crystal  space group  theory  result
LiTl2LaBr6  P21/c, no. 14  r2SCAN+rVV10  average Li Bader charge 0.92 e; average Tl Bader charge 0.70 e; average La Bader charge 2.00 e; average Br Bader charge -0.72 e
Ti3Cr8Al  R3m, no. 160  r²SCAN  average Ti Bader charge 1.27 e; average Cr Bader charge -0.58 e; average Al Bader charge 0.85 e
La5Sn2Si  Pbam, no. 55  r²SCAN  average La Bader charge 1.20 e; average Sn Bader charge -1.97 e; average Si Bader charge -2.05 e
PbYbBr4  P2/m, no. 10  r2SCAN+rVV10  average Pb Bader charge 1.16 e; average Yb Bader charge 1.56 e; average Br Bader charge -0.68 e
KNiAsF6  P3, no. 143  r2SCAN+U  average K Bader charge 0.92 e; average Ni Bader charge 1.48 e; average As Bader charge 2.06 e; average F Bader charge -0.74 e